DFT results

LaRuSn3 [Pm-3n] was studied in r²SCAN, where its partial DOS of La 5d states at E_F per eV and La atom equals 0.57, its partial DOS of La 4f states at E_F per eV and La atom equals 0.12, its partial DOS of Ru 4d states at E_F per eV and Ru atom equals 0.89, its partial DOS of Sn 5s states at E_F per eV and Sn atom equals 0.049 and its partial DOS of Sn 5p states at E_F per eV and Sn atom equals 0.29.

Within r²SCAN, Co₂Ni₇Pt₂ [C2/m, monoclinic] is found to have a partial DOS of Co 3d states at E_F per eV and Co atom of 0.93, a partial DOS of Ni 3d states at E_F per eV and Ni atom of 1.10 and a partial DOS of Pt 5d states at E_F per eV and Pt atom of 0.61.

Y₂MnFeGe₂C [Cm, monoclinic] was studied in r²SCAN, where its partial DOS of Y 4d states at E_F per eV and Y atom equals 0.38, its partial DOS of Mn 3d states at E_F per eV and Mn atom equals 0.53, its partial DOS of Fe 3d states at E_F per eV and Fe atom equals 0.88, its partial DOS of Ge 4s states at E_F per eV and Ge atom equals 0.015, its partial DOS of Ge 4p states at E_F per eV and Ge atom equals 0.19 and its partial DOS of C 2p states at E_F per eV and C atom equals 0.11.

Within r²SCAN, Sc₆PTe₃Se₂ [C2/m, monoclinic] is found to have a partial DOS of Sc 3d states at E_F per eV and Sc atom of 0.94, a partial DOS of P 3p states at E_F per eV and P atom of 0.016, a partial DOS of Te 5s states at E_F per eV and Te atom of 0.002, a partial DOS of Te 5p states at E_F per eV and Te atom of 0.058 and a partial DOS of Se 4p states at E_F per eV and Se atom of 0.035.

Within r²SCAN, La₅Sc₄Sn₄ [I4/m, tetragonal] is found to have a partial DOS of La 5d states at E_F per eV and La atom of 0.67, a partial DOS of La 4f states at E_F per eV and La atom of 0.059, a partial DOS of Sc 3d states at E_F per eV and Sc atom of 0.70, a partial DOS of Sn 5s states at E_F per eV and Sn atom of 0.007 and a partial DOS of Sn 5p states at E_F per eV and Sn atom of 0.13.

NbCo₆Al₅ [Cmmm, orthorhombic] was studied in r²SCAN, where its partial DOS of Nb 4d states at E_F per eV and Nb atom equals 0.54, its partial DOS of Co 3d states at E_F per eV and Co atom equals 0.38 and its partial DOS of Al 3p states at E_F per eV and Al atom equals 0.15.

Within r²SCAN, ordered CoGa₀.₅Al₀.₅ [P4/mmm, tetragonal] is found to have a partial DOS of Co 3d states at E_F per eV and Co atom of 0.42, a partial DOS of Ga 4s states at E_F per eV and Ga atom of 0.009, a partial DOS of Ga 4p states at E_F per eV and Ga atom of 0.10 and a partial DOS of Al 3p states at E_F per eV and Al atom of 0.10.

Hf₃Al₂ [P4₂/mnm, tetragonal] was studied in r²SCAN, where its partial DOS of Hf 5d states at E_F per eV and Hf atom equals 1.25 and its partial DOS of Al 3p states at E_F per eV and Al atom equals 0.21.

TiNbSn2Sb2 [P4mm] was studied in r²SCAN, where its partial DOS of Ti 3d states at E_F per eV and Ti atom equals 0.80, its partial DOS of Nb 4d states at E_F per eV and Nb atom equals 0.63, its partial DOS of Sn 5s states at E_F per eV and Sn atom equals 0.012, its partial DOS of Sn 5p states at E_F per eV and Sn atom equals 0.12, its partial DOS of Sb 5s states at E_F per eV and Sb atom equals 0.008 and its partial DOS of Sb 5p states at E_F per eV and Sb atom equals 0.13.

Within r²SCAN, ordered LiMg₀.₅Hg₂Cd₀.₅ [R3̄m, rhombohedral] is found to have a partial DOS of Hg 5d states at E_F per eV and Hg atom of 0.008 and a partial DOS of Cd 4d states at E_F per eV and Cd atom of 0.004.

Within r²SCAN, Ca₃YS₄ [Cmmm, orthorhombic] is found to have a partial DOS of Ca 3d states at E_F per eV and Ca atom of 0.24, a partial DOS of Y 4d states at E_F per eV and Y atom of 0.81 and a partial DOS of S 3p states at E_F per eV and S atom of 0.032.

La₃Fe₄Al₂ [C2/m, monoclinic] was studied in r²SCAN, where its partial DOS of La 5d states at E_F per eV and La atom equals 0.61, its partial DOS of La 4f states at E_F per eV and La atom equals 0.073, its partial DOS of Fe 3d states at E_F per eV and Fe atom equals 0.70 and its partial DOS of Al 3p states at E_F per eV and Al atom equals 0.32.

Mg2Ga8Al [P4/mmm] was studied in r²SCAN, where its partial DOS of Ga 4s states at E_F per eV and Ga atom equals 0.12, its partial DOS of Ga 4p states at E_F per eV and Ga atom equals 0.28 and its partial DOS of Al 3p states at E_F per eV and Al atom equals 0.19.

Ti2Si2AsSe [P4mm] was studied in r²SCAN, where its partial DOS of Ti 3d states at E_F per eV and Ti atom equals 0.56, its partial DOS of Si 3p states at E_F per eV and Si atom equals 0.12, its partial DOS of As 4s states at E_F per eV and As atom equals 0.010, its partial DOS of As 4p states at E_F per eV and As atom equals 0.37 and its partial DOS of Se 4p states at E_F per eV and Se atom equals 0.16.

Within r²SCAN, FeCo₈ [I4/mmm, tetragonal] is found to have a partial DOS of Fe 3d states at E_F per eV and Fe atom of 0.68 and a partial DOS of Co 3d states at E_F per eV and Co atom of 0.61.

Within r²SCAN, Hf₂CuP [P2₁/m, monoclinic] is found to have a partial DOS of Hf 5d states at E_F per eV and Hf atom of 0.80, a partial DOS of Cu 3d states at E_F per eV and Cu atom of 0.15 and a partial DOS of P 3p states at E_F per eV and P atom of 0.073.

Sc₆PtAl₅ [Cmmm, orthorhombic] was studied in r²SCAN, where its partial DOS of Sc 3d states at E_F per eV and Sc atom equals 0.68, its partial DOS of Pt 5d states at E_F per eV and Pt atom equals 0.74 and its partial DOS of Al 3p states at E_F per eV and Al atom equals 0.18.

Y₃FeZn [C2/m, monoclinic] was studied in r²SCAN, where its partial DOS of Y 4d states at E_F per eV and Y atom equals 0.80, its partial DOS of Fe 3d states at E_F per eV and Fe atom equals 0.47 and its partial DOS of Zn 3d states at E_F per eV and Zn atom equals 0.011.

Within r2SCAN+rVV10, GaSn₂Bi [R3m, rhombohedral] is found to have a partial DOS of Ga 4s states at E_F per eV and Ga atom of 0.061, a partial DOS of Ga 4p states at E_F per eV and Ga atom of 0.30, a partial DOS of Sn 5s states at E_F per eV and Sn atom of 0.068, a partial DOS of Sn 5p states at E_F per eV and Sn atom of 0.35, a partial DOS of Bi 6s states at E_F per eV and Bi atom of 0.039 and a partial DOS of Bi 6p states at E_F per eV and Bi atom of 0.44.

CaPtBi [F4̄3m, cubic] was studied in r2SCAN+rVV10, where its partial DOS of Ca 3d states at E_F per eV and Ca atom equals 0.40, its partial DOS of Pt 5d states at E_F per eV and Pt atom equals 0.45, its partial DOS of Bi 6s states at E_F per eV and Bi atom equals 0.014 and its partial DOS of Bi 6p states at E_F per eV and Bi atom equals 0.87.

Within r2SCAN+U, MnSnO4 [I-4m2] is found to have a partial DOS of Mn 3d states at E_F per eV and Mn atom of 0.001, a partial DOS of Sn 5s states at E_F per eV and Sn atom of 0.00, a partial DOS of Sn 5p states at E_F per eV and Sn atom of 0.001 and a partial DOS of O 2p states at E_F per eV and O atom of 0.024.

Mg₅Ni₉P₇ [P6̄, hexagonal] was studied in r²SCAN, where its partial DOS of Ni 3d states at E_F per eV and Ni atom equals 0.68 and its partial DOS of P 3p states at E_F per eV and P atom equals 0.44.

Rh₂Zn₂Ge [P4/mbm, tetragonal] was studied in r²SCAN, where its partial DOS of Rh 4d states at E_F per eV and Rh atom equals 0.55, its partial DOS of Zn 3d states at E_F per eV and Zn atom equals 0.007, its partial DOS of Ge 4s states at E_F per eV and Ge atom equals 0.078 and its partial DOS of Ge 4p states at E_F per eV and Ge atom equals 0.39.

YZr₅Ru₆ [Cmmm, orthorhombic] was studied in r²SCAN, where its partial DOS of Y 4d states at E_F per eV and Y atom equals 0.16, its partial DOS of Zr 4d states at E_F per eV and Zr atom equals 0.20 and its partial DOS of Ru 4d states at E_F per eV and Ru atom equals 0.18.

Within r²SCAN, ScHfPt₄Ga₂ [P6̄m2, hexagonal] is found to have a partial DOS of Sc 3d states at E_F per eV and Sc atom of 0.56, a partial DOS of Hf 5d states at E_F per eV and Hf atom of 0.62, a partial DOS of Pt 5d states at E_F per eV and Pt atom of 0.18, a partial DOS of Ga 4s states at E_F per eV and Ga atom of 0.032 and a partial DOS of Ga 4p states at E_F per eV and Ga atom of 0.55.

Within r²SCAN, CaLaCuAl [F-43m] is found to have a partial DOS of Ca 3d states at E_F per eV and Ca atom of 0.38, a partial DOS of La 5d states at E_F per eV and La atom of 0.78, a partial DOS of La 4f states at E_F per eV and La atom of 0.13, a partial DOS of Cu 3d states at E_F per eV and Cu atom of 0.16 and a partial DOS of Al 3p states at E_F per eV and Al atom of 1.20.

Within r²SCAN, Cu₄Au₃ [I4/mmm, tetragonal] is found to have a partial DOS of Cu 3d states at E_F per eV and Cu atom of 0.10 and a partial DOS of Au 5d states at E_F per eV and Au atom of 0.076.

TiV2C3 [C2/m] was studied in r²SCAN, where its partial DOS of Ti 3d states at E_F per eV and Ti atom equals 0.33, its partial DOS of V 3d states at E_F per eV and V atom equals 0.95 and its partial DOS of C 2p states at E_F per eV and C atom equals 0.15.

Within r²SCAN, Nb₄C₂AsS [P6̄m2, hexagonal] is found to have a partial DOS of Nb 4d states at E_F per eV and Nb atom of 0.59, a partial DOS of C 2p states at E_F per eV and C atom of 0.076, a partial DOS of As 4s states at E_F per eV and As atom of 0.014, a partial DOS of As 4p states at E_F per eV and As atom of 0.17 and a partial DOS of S 3p states at E_F per eV and S atom of 0.16.

Y₂Ti₂Co₁₅ [R3̄m, rhombohedral] was studied in r²SCAN, where its partial DOS of Y 4d states at E_F per eV and Y atom equals 0.43, its partial DOS of Ti 3d states at E_F per eV and Ti atom equals 0.72 and its partial DOS of Co 3d states at E_F per eV and Co atom equals 0.53.

Within r²SCAN, Ta₂IrAu [P4/mmm, tetragonal] is found to have a partial DOS of Ta 5d states at E_F per eV and Ta atom of 0.92, a partial DOS of Ir 5d states at E_F per eV and Ir atom of 0.32 and a partial DOS of Au 5d states at E_F per eV and Au atom of 0.15.

V₅Mo₄Ni [P4/mmm, tetragonal] was studied in r²SCAN, where its partial DOS of V 3d states at E_F per eV and V atom equals 0.73, its partial DOS of Mo 4d states at E_F per eV and Mo atom equals 0.46 and its partial DOS of Ni 3d states at E_F per eV and Ni atom equals 0.70.